Formula; Symmetry; Method; Result
cubic V6PtAl; Pm-3; DFT-r2SCAN; "11 component of the elastic stiffness tensor in Voigt notation 352 GPa; 44 component of the elastic stiffness tensor in Voigt notation 86.7 GPa"
monoclinic CaLaCrSnO6; Pc; r²SCAN+U; 46 component of the elastic stiffness tensor in Voigt notation 1.3 GPa
cubic ZrNiCuGa; F-43m; DFT-r2SCAN; "11 component of the elastic stiffness tensor in Voigt notation 195 GPa; 12 component of the elastic stiffness tensor in Voigt notation 136 GPa; 44 component of the elastic stiffness tensor in Voigt notation 62.3 GPa"
SrZnS2; Pnma; DFT-r2SCAN; "11 component of the elastic stiffness tensor in Voigt notation 65.8 GPa; 12 component of the elastic stiffness tensor in Voigt notation 25.7 GPa; 13 component of the elastic stiffness tensor in Voigt notation 27.2 GPa; 22 component of the elastic stiffness tensor in Voigt notation 112 GPa; 23 component of the elastic stiffness tensor in Voigt notation 29.8 GPa; 33 component of the elastic stiffness tensor in Voigt notation 70.4 GPa"
tetragonal ZnGaAlS4; I-4; DFT-r2SCAN; 16 component of the elastic stiffness tensor in Voigt notation 1.2 GPa
monoclinic Sc6As3P2S; C2/m; DFT-r2SCAN; 46 component of the elastic stiffness tensor in Voigt notation -7.9 GPa
orthorhombic Y7Fe2Se2; Imm2; DFT-r2SCAN; "11 component of the elastic stiffness tensor in Voigt notation 94.2 GPa; 12 component of the elastic stiffness tensor in Voigt notation 43.0 GPa; 13 component of the elastic stiffness tensor in Voigt notation 38.8 GPa; 22 component of the elastic stiffness tensor in Voigt notation 107 GPa; 23 component of the elastic stiffness tensor in Voigt notation 37.2 GPa; 33 component of the elastic stiffness tensor in Voigt notation 93.3 GPa"
orthorhombic CaY2Zn2; Cmcm; DFT-r2SCAN; "44 component of the elastic stiffness tensor in Voigt notation 25.6 GPa; 55 component of the elastic stiffness tensor in Voigt notation 36.7 GPa; 66 component of the elastic stiffness tensor in Voigt notation 39.2 GPa"
trigonal SrRhRuO6; P312; DFT-r2SCAN; "11 component of the elastic stiffness tensor in Voigt notation 222 GPa; 12 component of the elastic stiffness tensor in Voigt notation 130 GPa; 13 component of the elastic stiffness tensor in Voigt notation 58.9 GPa; 33 component of the elastic stiffness tensor in Voigt notation 96.6 GPa; 44 component of the elastic stiffness tensor in Voigt notation 37.0 GPa; 15 component of the elastic stiffness tensor in Voigt notation 14.2 GPa"
triclinic C18H42N4O4; P-1; r²SCAN+rVV10; "24 component of the elastic stiffness tensor in Voigt notation -16.2 GPa; 25 component of the elastic stiffness tensor in Voigt notation 9.7 GPa; 26 component of the elastic stiffness tensor in Voigt notation -14.2 GPa; 34 component of the elastic stiffness tensor in Voigt notation -4.3 GPa; 35 component of the elastic stiffness tensor in Voigt notation 1.7 GPa; 36 component of the elastic stiffness tensor in Voigt notation -4.8 GPa"
Th2FeB10; Pbam; DFT-r2SCAN; "11 component of the elastic stiffness tensor in Voigt notation 448 GPa; 12 component of the elastic stiffness tensor in Voigt notation 134 GPa; 13 component of the elastic stiffness tensor in Voigt notation 60.9 GPa; 22 component of the elastic stiffness tensor in Voigt notation 448 GPa; 23 component of the elastic stiffness tensor in Voigt notation 60.7 GPa; 33 component of the elastic stiffness tensor in Voigt notation 535 GPa"
orthorhombic Ca3ZnO4; Pmn21; DFT-r2SCAN; "11 component of the elastic stiffness tensor in Voigt notation 137 GPa; 12 component of the elastic stiffness tensor in Voigt notation 108 GPa; 13 component of the elastic stiffness tensor in Voigt notation 57.8 GPa; 22 component of the elastic stiffness tensor in Voigt notation 136 GPa; 23 component of the elastic stiffness tensor in Voigt notation 58.1 GPa; 33 component of the elastic stiffness tensor in Voigt notation 144 GPa"